{"formula": "In5As3SO2", "sg": "Pmm2", "case": "+0.8% uniaxial strain along [100]", "xc": "PET-OMat-S (machine-learned potential)", "lowest zone-center optical phonon frequency (negative if imaginary) [cm⁻¹]": 23.53}
{"formula": "Mo2NpLi2O10", "sg": "#2", "xc": "r²SCAN+U", "per-atom electron population of the occupied Np(6d) states": 1.6, "normalized first moment of the occupied Np 6d projected density of states about the VBM [eV]": -3.34, "per-atom electron population of the occupied Np(5f) states": 3.7, "normalized first moment of the occupied Np 5f projected density of states about the VBM [eV]": -1.38, "per-atom electron population of the occupied Mo(4d) states": 3.3, "normalized first moment of the occupied Mo 4d projected density of states about the VBM [eV]": -3.79}
{"formula": "Zr2Y", "sg": "#63", "xc": "r²SCAN", "remark": "metallic, and in good metals electrons carry most of the heat", "bulk/shear modulus ratio": 2.24, "speed of longitudinal sound waves [km s⁻¹]": 4.30, "shear wave velocity [km s⁻¹]": 2.28, "Debye-averaged speed of sound [km s⁻¹]": 2.54, "T_Debye [K]": 255, "κL,min [W m-1 K-1]": 0.56}
{"formula": "beta-CuPd", "case": "-0.5% (111) biaxial strain", "xc": "SCAN", "density of states N(E) averaged over approximately EF ± 0.2 eV [states/eV per atom]": 0.891, "avg. Fermi velocity vF [10⁵ m/s]": 3.305, "energy relative to the unstrained structure [meV atom⁻¹]": 1.129, "average in-plane stress (tensile positive) [GPa]": -1.902}
{"formula": "ULaO2I2", "sg": "#99", "xc": "r²SCAN+rVV10", "maximum sphere-projected spin moment [μB]": 2.34}
{"formula": "Mg2Zn2SeTe3", "sg": "P-4m2", "case": "+0.75% shear strain between [100] and [001]", "xc": "HSE06", "calculated bandgap [eV]": 2.5}
{"formula": "Mg3NBi", "sg": "#221", "xc": "GGA-PBEsol", "volume [Å^3/atom]": 17}
{"formula": "MnAlPa2O8", "sg": "C2/m", "xc": "r²SCAN", "net magnetic moment μ [μ_B/atom]": 0.0}
{"formula": "Ag2(O2)F3", "sg": "P-1", "xc": "r²SCAN", "net magnetic moment μ [μ_B/atom]": 0.0}
{"formula": "SnSrS3", "sg": "#62", "case": "Mn-for-Sn substitution, Δμ at the growth limit of lowest defect ΔHf", "xc": "r²SCAN with HSE06 band edges", "remark": "further charges may be stable", "formation energy in the -1 charge state with the Fermi level at the valence band maximum [eV]": 1.51}
{"formula": "Mo4TeSSe6", "sg": "#8", "xc": "BEEF-vdW", "E_mix (ref. Mo2SSe3 and Mo2TeSe3, both C2/m) [meV atom⁻¹]": 3.482}
{"formula": "InLa2MgN", "sg": "#123", "xc": "GGA-PBEsol", "lowest zone-center optical phonon frequency (negative if imaginary) [cm⁻¹]": 58.62}
{"formula": "GaSr2BaO4F", "sg": "#140", "case": "temp. 600 K", "xc": "r²SCAN", "phononic part of the thermal conductivity [W m-1 K-1]": 1.6, "isotopically pure lattice thermal conductivity [W m-1 K-1]": 1.6, "phonon thermal conductivity κph in grains of size 100 nm [W m-1 K-1]": 1.4, "thermal diffusivity of the lattice [mm²/s]": 0.61, "isochoric heat capacity Cv [MJ/(m³ K)]": 2.62, "heat-capacity-weighted mean anharmonic linewidth relative to frequency (%)": 5.8}
{"formula": "Sr3SeO6", "sg": "#9", "xc": "r²SCAN + spin-orbit coupling", "spin-splitting energy ΔE (VB) [meV]": 0.00, "conduction-band spin splitting [meV]": 0.00}
{"formula": "GaV2S4", "sg": "#141", "case": "+2% uniaxial deformation along [110]", "xc": "GGA-PBEsol", "unit cell dimension a [Å]": 7.070, "cell length c [Å]": 9.846, "density ρ [g/cm3]": 4.048, "mean nearest-neighbour (NN) spacing [Å]": 2.321, "minimum first-shell coordination distance d_min of V [Å]": 2.406, "longest V–neighbour distance in the first coordination sphere [Å]": 2.421}
{"formula": "Ga3BNP3", "sg": "#8", "xc": "GGA-PBEsol", "volume [Å^3/atom]": 15}
{"formula": "trinickel silicide", "sg": "#139", "xc": "r²SCAN", "ε2^inter(3 eV)": 8.8, "ε2^inter(5 eV)": 8.5}
{"formula": "plumboselite (Pb3O2(SeO3))", "sg": "Cmc21", "xc": "r²SCAN+rVV10", "electron effective mass [mₑ]": 1.00}
{"formula": "IrSc6As2", "sg": "#189", "xc": "r²SCAN", "spin contribution to the total magnetic moment with SOC [μB per formula unit]": 3.54}
{"formula": "AlSb(110) [F-43m]/YNiSb(110) [F-43m] interface", "xc": "r²SCAN+rVV10", "W_sep [J/m2]": 1.86, "shortest film–substrate distance [Å]": 2.70, "interface dipole [eV]": 0.54}
{"formula": "orthorhombic TiLa2O5", "xc": "HSE06", "calculated bandgap [eV]": 5.2}
{"formula": "RuZrSc", "sg": "#63", "xc": "r²SCAN", "Zr–Ru nearest-neighbor distance [Å]": 2.62, "Sc–Ru nearest-neighbor distance [Å]": 2.73}
{"formula": "AlAuSiTe4", "sg": "#82", "case": "temperature: 300", "xc": "r²SCAN+rVV10", "LTC in the direction of easiest heat flow at 300 K from the phonon Boltzmann equation at the r2SCAN level [W m-1 K-1]": 1.50, "Tr(κL)/3 of the isotopically pure material at 300 K (BTE, r2SCAN functional) [W m-1 K-1]": 1.45, "proportion of heat-carrying phonon scattering due to four-phonon interactions in an r2SCAN BTE calculation at 300 K [%]": 13.5, "phonon MFP at 50% of cumulative κL at 300 K from the Boltzmann transport equation with r2SCAN [nm]": 76.9, "lattice thermal conductivity along the a axis at 300 K from the Boltzmann transport equation with r2SCAN [W m-1 K-1]": 1.50, "r2SCAN lattice thermal conductivity κL in the b direction at 300 K from the phonon Boltzmann equation [W m-1 K-1]": 1.50}
{"formula": "CuAgTl2S2", "sg": "#72", "xc": "r²SCAN+rVV10", "electron effective mass along a [mₑ]": 0.16, "electron effective mass along c [mₑ]": 0.21, "me* along b [mₑ]": 0.35}